Calculated properties

We ran r²SCAN shifted to the HSE06 gap on trigonal Hg$_3$ZrSe$_2$F$_6$ (P$\bar{3}$m1, no. 164) and found that its n(E ⊥ c) at 589 nm is 2.13 and its refractive index n$_c$ at 589 nm is 2.02.
We ran r²SCAN shifted to the HSE06 gap on tetragonal HfZr$_2$Ni$_4$Bi$_4$ (I$\bar{4}$2m, no. 121) and found that its n(E ⊥ c) at 589 nm is 5.66 and its refractive index n$_c$ at 589 nm is 5.16.
When Rb2CaCu2Cl6 (C2/m) is calculated with r²SCAN+rVV10 shifted to the HSE06 gap, the refractive index (589 nm, 5° from c) is 1.72, the refractive index along the b axis at 589 nm is 1.73 and the RI at 589 nm (almost normal to the bc plane) is 1.75.
We ran r²SCAN+rVV10 shifted to the HSE06 gap on HgSiSe3 (P-1) and found that its refractive index (589 nm, 51° from c) is 2.55, its refractive index (589 nm, 45° from c) is 2.83 and its real part of the refractive index at 589 nm with the electric field 31° off the a axis is 3.01.
We ran r²SCAN shifted to the HSE06 gap on triclinic lithium perrhenate (LiReO$_4$) (P$\bar{1}$, no. 2) and found that its refractive index (589 nm, 37° from c) is 1.91, its refractive index (589 nm, 57° from c) is 1.92 and its principal refractive index at 589 nm (35° from b) is 1.93.
We ran r²SCAN shifted to the HSE06 gap on monoclinic K$_3$LiPu$_2$O$_6$ (C2/m, no. 12) and found that its refractive index at 589 nm nearly normal to the ab plane is 1.81, its refractive index along the b axis at 589 nm is 2.02 and its real part of the refractive index at 589 nm with the electric field 6° off the a axis is 2.10.
We ran r²SCAN+U shifted to the HSE06 gap on CrSnF4 (C2/c) and found that its refractive index along the b axis at 589 nm is 1.78, its real part of the refractive index at 589 nm with the electric field 32° off the a axis is 1.79 and its refractive index (589 nm, 11° from c) is 1.90.
We ran r²SCAN shifted to the HSE06 gap on monoclinic Li$_2$BaNb$_2$O$_7$ (C2/m, no. 12) and found that its real part of the refractive index at 589 nm with the electric field 32° off the a axis is 2.16, its refractive index along the b axis at 589 nm is 2.20 and its refractive index (589 nm, 49° from c) is 2.23.
When monoclinic lanthanum zinc pentaborate (LaZnB$_5$O$_{10}$) (P2$_1$/c, no. 14) is calculated with r²SCAN shifted to the HSE06 gap, the real part of the refractive index at 589 nm with the electric field 10° off the a axis is 1.73, the refractive index along the b axis at 589 nm is 1.76 and the refractive index at 589 nm nearly normal to the ab plane is 1.77.
We ran r²SCAN+U shifted to the HSE06 gap on trigonal CaMgCoF$_6$ (P$\bar{3}$1c, no. 163) and found that its n(E ⊥ c) at 589 nm is 1.45 and its refractive index n$_c$ at 589 nm is 1.44.
We ran r²SCAN+rVV10 shifted to the HSE06 gap on monoclinic Sn$_4$GeS$_6$ (Cc, no. 9) and found that its refractive index (589 nm, 53° from c) is 3.16, its refractive index along the b axis at 589 nm is 3.17 and its real part of the refractive index at 589 nm with the electric field 18° off the a axis is 3.72.
When trigonal K$_3$AgMo$_2$O$_8$ (P$\bar{3}$m1, no. 164) is calculated with r²SCAN shifted to the HSE06 gap, the n(E ⊥ c) at 589 nm is 1.89 and the refractive index n$_c$ at 589 nm is 1.91.